| compound | symmetry | functional | C_abs/V of a small sphere in water (400–700 nm) [μm²/μm³] | C_abs/V of a small sphere in water (700–1350 nm) [μm²/μm³] |
|---|---|---|---|---|
| AuHg3Br | R-3m | r²SCAN+rVV10 | 19 | 11 |
| Ni5Sb2 | C2/m | DFT-r2SCAN | 21 | 6.5 |